At the r2SCAN+rVV10 with HSE06 band edges level, F replacing Se in Cd1 Se4 Zn3 (No. 38) (Wyckoff site 2b, x = 0.5, y = 0, z = 0.86) shows a (+1/-1) transition level above the valence band of 1.59 eV and a (+1/-1) transition level below the conduction band of 0.44 eV.

According to hybrid DFT (HSE06), La replacing Hf in o-HfO<sub>2</sub> (No. 29) has a (+1/0) donor level above the valence band of 0.41 eV, a (+1/0) donor level below the conduction band of 5.67 eV, a (0/-1) acceptor level above the valence band of 0.72 eV and a (0/-1) acceptor level below the conduction band of 5.36 eV.